First-principles data

Compound; Symmetry; Method; SOC-induced valence-band spin splitting [meV]; CB spin splitting [meV]
Ga6Ca5O14; Cmc21; r2SCAN + SOC; 0.00; 0.00